We ran r²SCAN+rVV10 on CoC4N2H4Cl2 (Cmmm) and found that its conduction-band effective mass is 1.90 m_e.
We ran r²SCAN+U on Pu2MnBa3O9 (P-3m1) and found that its conduction-band effective mass is 31.00 m_e.
When DyLiRb2Br6 (Fm-3m) is calculated with r²SCAN+rVV10, the conduction-band effective mass is 1.50 m_e.
When BAlIn2N3P (Amm2) is calculated with r²SCAN+rVV10, the conduction-band effective mass is 0.16 m_e.
When Mg2AlO5B (Pbam) is calculated with r²SCAN, the conduction-band effective mass is 0.43 m_e.
When C8H12Li2N2O13 (P21/m) is calculated with r²SCAN+rVV10, the conduction-band effective mass is 2.90 m_e.
When NiPS3 (C2/m) is calculated with r²SCAN+rVV10, the conduction-band effective mass is 3.50 m_e.
We ran r²SCAN+rVV10 on HfKH2Cl8 (P-1) and found that its conduction-band effective mass is 17.00 m_e.
We ran SG4 on Ba2LaSbO6 (C2/m) (remark: doubtful) and found that its conduction-band effective mass is 0.61 m_e.
We ran r²SCAN+D3(BJ) on GaBrI2 (P-1) and found that its conduction-band effective mass is 1.05 m_e.
When Rb4Cd2PbSn (Amm2) is calculated with r²SCAN, the conduction-band effective mass is 0.55 m_e.
When C6H4Br2O2Te (Pc) is calculated with r²SCAN+D3(BJ), the conduction-band effective mass is 1.80 m_e.
We ran r²SCAN+rVV10 on Rb3NaAg2Sb2 (Pm) and found that its conduction-band effective mass is 0.36 m_e.
When P2Te4O13 (P21/c) is calculated with r²SCAN+rVV10, the conduction-band effective mass is 5.80 m_e.
When Zn2Cd3Se4Te (R3m) is calculated with HSE, the conduction-band effective mass is 0.11 m_e.
When GaNaGeSe2S2 (C2) is calculated with LDA, the conduction-band effective mass is 0.34 m_e.